crystal & symmetry & case & method & PL band width W(300 K) for electron capture by the 0 state [eV] \\
\hline
Ba$_3$Ti$_2$O$_7$ & No. 42 & point defect $\mathrm{N_{O}}$, crystallographic site 16e, x/a = 0.24, y/b = 0.09, z/c = 0.27 & r²SCAN with HSE06 band edges & 0.65 \\